{"compound": "Nb4Sr2Ba3O15", "space_group": "No. 156", "method": "DFT (PBEsol)", "unit cell volume (Z = 1) [Å³]": 330.4}
{"compound": "wurtzite BeO", "space_group": "No. 186", "method": "DFT (LDA)", "unit cell volume (Z = 2) [Å³]": 27.09}
{"compound": "RePtW2S8", "space_group": "No. 156", "method": "rVV10", "unit cell volume [Å³]": 227.1, "number of atoms in the cell": 12, "volume per atom [Å³]": 18.92}
{"compound": "Ti4Ni4Ge7", "space_group": "I4/mmm", "method": "DFT (PBEsol)", "unit cell volume [Å³]": 825.6, "number of atoms in the cell": 60}
{"compound": "Cu2Ag2Ba2Se3S", "space_group": "No. 8", "method": "DFT (PBEsol)", "unit cell volume (20 atoms) [Å³]": 454.2, "volume per atom [Å³]": 22.71}
{"compound": "AuLaGe", "space_group": "No. 186", "method": "DFT (r2SCAN)", "unit cell volume [Å³]": 143.5, "number of atoms in the cell": 6}
{"compound": "NiSn(BO3)2", "space_group": "R-3", "method": "DFT (r2SCAN)", "unit cell volume (hexagonal axes, Z = 3) [Å³]": 282.9}
{"compound": "BaCuCmO2(BO3)", "space_group": "No. 100", "method": "r²SCAN+U", "unit cell volume (18 atoms) [Å³]": 227.2}
{"compound": "Bi2CoO6", "space_group": "No. 162", "method": "SevenNet-l3i5 (machine-learned potential)", "unit cell volume (Z = 1) [Å³]": 120.4, "volume per atom [Å³]": 13.38}
{"compound": "ZrBi2PbO6", "space_group": "No. 25", "method": "DFT (r2SCAN)", "unit cell volume (Z = 1) [Å³]": 175.4}
{"compound": "chalcopyrite SnZnAs2", "space_group": "No. 122", "method": "DFT (LDA)", "unit cell volume [Å³]": 391.9, "number of atoms in the cell": 16}
{"compound": "Pd3Na2O4", "space_group": "No. 71", "method": "r²SCAN+rVV10", "unit cell volume [Å³]": 216.2, "number of formula units Z": 2}
{"compound": "CuCdS2", "space_group": "No. 156", "method": "DFT (PBEsol)", "unit cell volume [Å³]": 81.75, "number of formula units Z": 1, "volume per atom [Å³]": 20.44}
{"compound": "IrRh2Ni5", "space_group": "No. 139", "method": "DFT (r2SCAN)", "unit cell volume (16 atoms) [Å³]": 193.1, "volume per atom [Å³]": 12.07}
{"compound": "TiC2O6", "space_group": "No. 205", "method": "DFT (r2SCAN)", "unit cell volume (Z = 4) [Å³]": 425.5}
{"compound": "AlRuLa2O6", "space_group": "No. 123", "method": "PET-OMat-S (machine-learned potential)", "unit cell volume (10 atoms) [Å³]": 118.3}
{"compound": "CrPt3Te8", "space_group": "No. 12", "method": "r²SCAN+rVV10", "unit cell volume [Å³]": 612.5, "number of atoms in the cell": 24, "volume per atom [Å³]": 25.52}
{"compound": "PbAlCa6O2", "space_group": "No. 225", "method": "DFT (LDA)", "unit cell volume (Z = 4) [Å³]": 845.3, "volume per atom [Å³]": 21.13}
{"compound": "YCo2B2", "space_group": "Fddd", "method": "DFT (r2SCAN)", "unit cell volume [Å³]": 475.4, "number of atoms in the cell": 40}
{"compound": "Hf2Fe2RhPdAl2", "space_group": "P-4m2", "method": "PET-OMat-S (machine-learned potential)", "unit cell volume [Å³]": 118.6, "number of formula units Z": 1}
{"compound": "PdSe", "space_group": "P42/mmc", "method": "MACE-MPA-0 (machine-learned potential)", "unit cell volume (Z = 2) [Å³]": 90.12, "volume per atom [Å³]": 22.53}
{"compound": "In6C3Te2S", "space_group": "No. 8", "method": "MACE-MPA-0 (machine-learned potential)", "unit cell volume (Z = 2) [Å³]": 576.6}
{"compound": "Rh3IrZr4As4", "space_group": "No. 215", "method": "DFT (PBEsol)", "unit cell volume [Å³]": 221.4, "number of atoms in the cell": 12}
{"compound": "RaBa3F8", "space_group": "No. 221", "method": "hybrid DFT (HSE06)", "unit cell volume [Å³]": 244.8, "number of atoms in the cell": 12}